First-principles data

Task: estimate the DFT (r2SCAN) result for the (100) surface of RhIn2 (space group P4/mmm) (ending in In over RhIn).
Answer: work function 4.33 eV

Q: What does DFT (r2SCAN) give for the (111) surface of pyrite FeS2 (space group Pa-3) (ending in 3 S over S)?
A: The work function is 5.89 eV.

Task: estimate the DFT (r2SCAN) result for the (011) surface of cementite (Fe3C) (space group Pnma).
Answer: work function 3.95 eV

Q: What does DFT (r2SCAN) give for the NdOs4P12 skutterudite(211) surface (terminated by P over P, P, P and Os2P2)?
A: The work function is 5.08 eV.

Q: What does DFT (r2SCAN) give for the EuRhIn2(041) surface (space group Cmcm)?
A: The work function is 3.42 eV.

Task: estimate the DFT (r2SCAN) result for the (110) surface of MnAg3 (space group P4/mmm).
Answer: work function 4.10 eV

Task: estimate the DFT (PBEsol) result for the HoCoGe2(001) surface (space group Cmcm) (4.1 Å thick film).
Answer: work function 3.63 eV

Task: estimate the DFT (r2SCAN) result for the B2 cobalt aluminide(111) surface (space group Pm-3m).
Answer: work function 4.43 eV

Task: estimate the DFT (r2SCAN) result for the (101) surface of Eu2In (space group Pnma) (ending in In over Eu and 2 Eu).
Answer: work function 3.01 eV

Task: estimate the DFT (r2SCAN) result for the Fe3Ge2(01-12) surface (space group R-3m) (terminated by Fe over Ge).
Answer: work function 4.61 eV

Q: What does DFT (r2SCAN) give for the CuGePS(10-11) surface (space group R3m) (terminated by S over Ge)?
A: The work function is 5.20 eV.

Task: estimate the DFT (r2SCAN) result for the Fe4AlGe(31-2) surface (space group C2/m).
Answer: work function 4.56 eV

Q: What does DFT (PBEsol) give for the CaCl2-type platinum dioxide(110) surface (6.4 Å thick film)?
A: The work function is 6.74 eV.

Task: estimate the DFT (r2SCAN) result for the B1 lutetium monoselenide(110) surface (terminated by a half layer of LuSe over LuSe).
Answer: work function 2.62 eV

Task: estimate the DFT (r2SCAN) result for a (100) film of SrAg2GaS4 (about 10 Å thick (on the ordered crystal's own axes)).
Answer: work function 6.26 eV

Q: What does r2SCAN+rVV10 give for a (100) slab of polonium (Po) (space group Pm-3m) (terminated by Po over Po)?
A: The work function is 4.54 eV.

Task: estimate the r2SCAN+D4 result for the Hf2Bi(001) surface (space group C2/m).
Answer: work function 3.98 eV

Task: estimate the DFT (r2SCAN) result for the (001) surface of Y4PtGa3 (space group Imm2) (ending in Y over Pt).
Answer: work function 3.11 eV

Q: What does DFT (PBEsol) give for the LiPdH(110) surface (space group P4/mmm) (21.4 Å thick film)?
A: The work function is 3.51 eV.

Task: estimate the DFT (r2SCAN) result for the Sm2Mn12P7(21-30) surface (space group P-6) (terminated by Mn over P (out of MnP), Mn, P, Mn, Mn (out of MnP), Mn and SmMnP).
Answer: work function 3.29 eV

Task: estimate the DFT-LDA result for the Nb2CN(110) surface (space group Cmc21) (4.1 Å thick film).
Answer: work function 3.25 eV

Task: estimate the DFT (r2SCAN) result for the Nd3MoCr2B12(133) surface (space group C2/m).
Answer: work function 3.68 eV

Q: What does DFT (r2SCAN) give for the (100) surface of Zr2Te (space group Pnma) (ending in Te over Zr and Zr)?
A: The work function is 3.79 eV.

Q: What does DFT (r2SCAN) give for the TaOsSb3(111) surface (space group P-4c2)?
A: The work function is 4.48 eV.

Task: estimate the DFT (r2SCAN) result for the (001) surface of Ce5C6Br3 (space group C2/m) (ending in Br over Br and Ce).
Answer: work function 3.94 eV

Task: estimate the DFT (r2SCAN) result for the Sc4GeTe3(201) surface (space group Cmmm).
Answer: work function 3.52 eV

Q: What does hybrid DFT (HSE06) give for a (001) film of ZrMnGe (ca. 14 Å thick, in the ordered crystal's own setting) (remark: doubtful)?
A: The work function is 3.18 eV.

Task: estimate the r2SCAN+SOC result for the ZrIr2Si(001) surface (space group Cmcm) (10.3 Å thick film).
Answer: work function 4.48 eV

Task: estimate the DFT (r2SCAN) result for the (110) surface of Cu2GaSe2S (space group Cc) (ending in half a plane of Se over Cu).
Answer: work function 5.45 eV

Task: estimate the DFT (r2SCAN) result for the NdCoSi3(001) surface (space group I4mm) (terminated by Co over 2 Si).
Answer: work function 4.42 eV

Task: estimate the DFT (r2SCAN) result for the Zr2OsPtSb2(11-1) surface (space group P21/m).
Answer: work function 3.96 eV

Task: estimate the DFT (r2SCAN) result for the TiGaAl2(110) surface (space group I4/mmm).
Answer: work function 4.17 eV